First-principles data

compound	space group	functional	remark	result
Mg2WCu3	P4/mmm	SOGGA	-	density of states within about 0.2 eV of the Fermi energy 0.428 states/eV per atom
Tb3SiBr3	I4132	r2SCAN+rVV10	-	small-sphere absorption in water over the 400–700 nm range 19 μm²/μm³; small-sphere absorption in water over the 700–1350 nm range 14 μm²/μm³
W3Se2S4	P-6m2	r2SCAN+rVV10	-	DOS effective mass md* of the conduction band 1.8 m_0; effective conduction band density of states (300 K) 6.3e+19 cm^-3; CB1–CB2 separation 0.00 eV; mh 0.84 m_0; effective hole mass for density of states calculations 1.1 m_0; Nv at room temperature 3e+19 cm^-3
barentsite (Na7Al(CO3)2(HCO3)2F4)	-	r²SCAN	without LO-TO splitting	highest phonon wavenumber at q = 0 (without LO–TO splitting) 2653 cm⁻¹